DFT results

* Pt(NO3)2 [P21/c], at 300 K: r2SCAN+rVV10 wavenumber below which vibrational modes carry 50% of the heat current 42 1/cm